Q: What does r2SCAN+rVV10 give for Cs2RbBi2 (C2/c)?
A: The energy above the convex hull is 34 meV atom⁻¹, the cohesive energy is 2.00 eV per atom, the mass density is 5.20 g cm⁻³ and the E_form (SOC) is -0.543 eV per atom.

Q: What does DFT-PBEsol give for Ta2Nb3N5 (P-6m2)?
A: The wavenumber of the lowest-lying optical phonon at the Brillouin zone centre (negative if imaginary) is 103.7 cm-1.